Calculated properties

Task: estimate the r²SCAN+U result for Sr3NiRh2O9 (space group P-3m1).
Answer: plasma energy 1.60 eV, Fermi-surface rms average of vF 2.01 ×10⁵ m/s, bulk resistivity × electron mean free path 41.7 ×10⁻¹⁶ Ω m², minimum plasma energy ħω_p 1.09 eV, largest principal plasma frequency 1.79 eV and product of bulk resistivity and mean free path (ρ0λ) along the optimal axis 33.5 ×10⁻¹⁶ Ω m²

Task: estimate the r²SCAN+rVV10 result for HfSe3 (space group P21/m).
Answer: relative change in cell parameter a (%) for a relative volume change of 1% 0.26, relative change in lattice constant b (%) for a volume expansion of 1% 0.15 and percent change in lattice parameter c per 1% change in volume 0.60

Q: What does r²SCAN with HSE06 band edges give for F incorporated on the O sublattice in beta-calcium tetraborate (Wyckoff site 2a, x = 0, y = 0.78, z = 0.6) (remark: further charges may be stable)?
A: The (+1/-1) thermodynamic transition level above the valence band edge is 5.68 eV and the (+1/-1) thermodynamic transition level below the conduction band edge is 2.91 eV.

Task: estimate the r2SCAN result for Hf3NiPd2GaAl2 (space group Amm2).
Answer: Vzz(Al) -0.89 ×10²¹ V/m², quadrupole asymmetry parameter for aluminum 0.59, size of the Al NMR quadrupolar coupling CQ 3.17 MHz and highest Al NQR frequency 0.896 MHz

Q: What does r²SCAN+rVV10 give for In2TaF8 (space group P-1)?
A: The G is 10.2 GPa, the Young's modulus of elasticity is 27.3 GPa, the ν is 0.34, the ρ is 5.41 g/cm³, the modulus of hydrostatic compression is 25.8 GPa and the universal anisotropy index A^U is 6.5.

Task: estimate the r2SCAN result for IrPt2B2 (space group C2/m).
Answer: average partial charge on iridium by Bader partitioning -0.26 e, average partial charge on platinum by Bader partitioning -0.32 e and average partial charge on boron by Bader partitioning 0.45 e

Q: What does HSE12s give for Hf4Fe4Cu2Rh2AlIn3 (space group Fmm2) (remark: not the ground state)?
A: The theoretical band gap is 0.0 eV.

Q: What does r2SCAN give for Ni5Rh3 (space group I-4m2)?
A: The formation energy from the elements is 0.0 eV atom⁻¹.

Task: estimate the r²SCAN+rVV10 result for MnSn3Se4 (space group Cmmm).
Answer: d ln μ/d ln V of the magnetic moment μ 0.15 and modulus of hydrostatic compression 59.2 GPa

Q: What does PBEsol give for Ti2V2Ru (space group R-3m)?
A: The lowest q = 0 optical phonon frequency ν_opt (minus sign if imaginary) is 184.3 cm^-1.

Q: What does r2SCAN give for Ni7GaP2 (space group I4/mmm)?
A: The real part ε1 of the complex permittivity for 633 nm light is -7.2 and the Im(ε) at 633 nm is 19.

Task: estimate the r²SCAN+rVV10 with HSE06 band edges result for F incorporated on the Se sublattice in AgCu2NbSe4 (space group P-42m).
Answer: (+1/0) thermodynamic transition level above the valence band edge 1.28 eV and (+1/0) thermodynamic transition level below the conduction band edge 0.74 eV

Task: estimate the r²SCAN+rVV10 result for amorphous Ta52Nb41Ge7 oxide (remark: a learned potential made the glass).
Answer: mean Born charge of Ge 4.09 e, mean Born charge of Nb 6.09 e, mean Born charge of O -2.47 e and mean Born charge of Ta 6.37 e

Q: What does EAM (force field) give for Fe2Pd3Ni3 (space group Pm) (+0.75% biaxial strain in the (001) plane)?
A: The average volume per atom is 13 Å^3/atom.

Task: estimate the r²SCAN+U result for the (11-20) surface of SrBiMnFeO6 (space group R3) (ending in 2 O over O, from the bulk band edges).
Answer: surface electron affinity (EA) 4.9 eV

Task: estimate the r2SCAN result for Ba2HfTiN4 (space group P4mm) (at T = 300 K).
Answer: a-axis lattice thermal conductivity of a single 100 nm grain 5.6 W/(m·K), κL along b in a single 100 nm grain 5.6 W/(m·K) and lattice thermal conductivity along the c axis within a single 100 nm grain 3.1 W/(m·K)

Q: What does r²SCAN+rVV10 give for GeS (space group Imm2) (remark: elastically unstable)?
A: The C44 is -11.6 GPa, the C55 is 35.0 GPa and the C66 is -8.2 GPa.

Q: What does r²SCAN+rVV10 give for a neutral Se vacancy defect in Sr5TeSe4 (space group R-3m) (in the selenium-rich limit)?
A: The defect formation enthalpy ΔHf is 5.2 eV.

Q: What does r2SCAN give for ZnGaAlSe4 (space group I-4)?
A: The ratio of bulk modulus to shear modulus is 1.68, the vl is 4.19 km/s, the shear wave velocity is 2.41 km/s, the Debye sound velocity vD is 2.68 km/s, the Debye characteristic temperature is 277 K and the minimum lattice thermal conductivity is 0.60 W/(m·K).

Q: What does r²SCAN+rVV10 give for C15H15N3O5Zn (space group P-1)?
A: The formation energy from the elements is -0.3 eV atom⁻¹.

Q: What does r2SCAN give for La2Si3O9 (space group P63/m)?
A: The C11 is 110 GPa, the C12 is 39.6 GPa, the C13 is 32.0 GPa, the C33 is 109 GPa and the C44 is 25.7 GPa.

Q: What does r2SCAN give for ScCo2IrB (space group P4/mmm)?
A: The d ln μ/d ln V of the magnetic moment μ is 2.77 and the modulus of hydrostatic compression is 172 GPa.

Q: What does r2SCAN give for the HfZrPt2Ge2(100) surface (space group P-4m2) (remark: may be polar)?
A: The γ_surf is 2.1 J/m2.

Task: estimate the r2SCAN result for N incorporated on the O sublattice (site 2 of 2) in CuAsO4 (space group C2/c) (6.25% N substitution).
Answer: net spin magnetization integrated over the cell 1 μ_B and largest atomic spin magnetic moment 0.722 μ_B

Q: What does HSE06 give for a Sn–vacancy defect pair (Sn_Ga–Vac_Ga) in InGaZnO4 (IGZO) (space group P2/m) (ordered alloy)?
A: The total magnetisation (charge state -2) is 0 μ_B.

Q: What does mTASK give for LaYCo (space group Immm) (-0.8% uniaxial strain parallel to [100])?
A: The N(E) within ~0.2 eV of EF is 0.675 states/eV per atom.

Q: What does r²SCAN+rVV10 give for KCuOsCl6 (space group C2)?
A: The shortest Os–Cl bond length is 2.32 Å, the shortest Cu–Cl bond length is 2.35 Å and the shortest K–Cl bond length is 3.05 Å.

Q: What does r2SCAN give for La6InBi (space group P4/mmm)?
A: The absorption cross section per particle volume (C_abs/V) for a small sphere immersed in water, 400 to 700 nm is 20 μm²/μm³ and the absorption cross section per particle volume (C_abs/V) for a small sphere immersed in water, 700 to 1350 nm is 3.9 μm²/μm³.

Task: estimate the r²SCAN+U result for iron-iodine boracite (Fe3B7O13I) (space group F-43c).
Answer: shortest B–O bond length 1.43 Å, shortest Fe–O bond length 2.09 Å and shortest Fe–I bond length 3.05 Å

Task: estimate the r2SCAN result for CaPt3As (space group I4mm).
Answer: interband part of Im ε(ω) at a photon energy of 0.5 eV 68, interband part of Im ε(ω) at a photon energy of 0.75 eV 41, interband part of Im ε(ω) at a photon energy of 1 eV 24, interband part of Im ε(ω) at a photon energy of 1.25 eV 26, interband part of Im ε(ω) at a photon energy of 1.5 eV 29 and interband part of Im ε(ω) at a photon energy of 2 eV 19

Q: What does r2SCAN give for Bi2WO6 (bismuth tungstate) (space group P4_2/mnm)?
A: The 2p orbital population per O atom (occupied states) is 4.9 and the mean energy of the filled oxygen 2p states measured from the valence band edge is -3.24 eV.

Task: estimate the PBEsol result for Ti3Ga (space group Pm-3m).
Answer: N(E) within ~0.2 eV of EF 0.935 states/eV per atom, polarization-averaged intraband plasma energy 3.505 eV and product of resistivity and electron mean free path, averaged over directions 12.02 10⁻¹⁶ Ω m²